Simulation summary

We ran r2SCAN meta-GGA on CeNiAl (P-62m) and found that its electrons per atom (filled shells, Ce 5d) is 2.7, its band centre from the Fermi level (filled shells, Ce 5d) is -2.37 eV, its electrons per atom (filled shells, Ce 4f) is 1.0, its band centre from the Fermi level (filled shells, Ce 4f) is -0.85 eV, its electrons per atom (filled shells, Ni 3d) is 8.8 and its band centre from the Fermi level (filled shells, Ni 3d) is -2.26 eV.

We ran r2SCAN meta-GGA on YZr2Zn3 (P4/mmm) and found that its electrons per atom (filled shells, Y 4d) is 2.6, its band centre from the Fermi level (filled shells, Y 4d) is -1.75 eV, its electrons per atom (filled shells, Zr 4d) is 3.5, its band centre from the Fermi level (filled shells, Zr 4d) is -1.62 eV, its electrons per atom (filled shells, Zn 3d) is 9.9 and its band centre from the Fermi level (filled shells, Zn 3d) is -7.21 eV.

We ran r2SCAN meta-GGA on Ba2Pd6GeSb (C2/m) and found that its electrons per atom (filled shells, Ge 4p) is 3.0, its band centre from the Fermi level (filled shells, Ge 4p) is -3.21 eV, its electrons per atom (filled shells, Sb 5s) is 1.6, its band centre from the Fermi level (filled shells, Sb 5s) is -10.10 eV, its electrons per atom (filled shells, Sb 5p) is 3.8 and its band centre from the Fermi level (filled shells, Sb 5p) is -3.26 eV.

When AgS (P63/mmc) is calculated with r2SCAN meta-GGA, the electrons per atom (filled shells, Ag 4d) is 9.8, the band centre from the Fermi level (filled shells, Ag 4d) is -3.77 eV, the electrons per atom (filled shells, S 3p) is 4.6 and the band centre from the Fermi level (filled shells, S 3p) is -3.74 eV.

We ran r2SCAN meta-GGA on Ba2Cu4Sb3As (P-4m2) and found that its electrons per atom (filled shells, Sb 5p) is 4.2, its band centre from the Fermi level (filled shells, Sb 5p) is -2.81 eV, its electrons per atom (filled shells, As 4s) is 1.9, its band centre from the Fermi level (filled shells, As 4s) is -10.70 eV, its electrons per atom (filled shells, As 4p) is 4.0 and its band centre from the Fermi level (filled shells, As 4p) is -3.04 eV.

We ran r2SCAN+rVV10 on K3Sc3US8 (R-3m) and found that its electrons per atom (filled shells, S 3p) is 4.8 and its band centre from the valence band top (filled shells, S 3p) is -2.94 eV.

We ran r2SCAN meta-GGA on CaNi2Zn3 (P6/mmm) and found that its electrons per atom (filled shells, Ni 3d) is 9.1, its band centre from the Fermi level (filled shells, Ni 3d) is -1.69 eV, its electrons per atom (filled shells, Zn 3d) is 10 and its band centre from the Fermi level (filled shells, Zn 3d) is -7.52 eV.

We ran r2SCAN meta-GGA on Ba2Ag(BO3)2 (C2/m) and found that its electrons per atom (filled shells, O 2p) is 5.1 and its band centre from the valence band top (filled shells, O 2p) is -3.16 eV.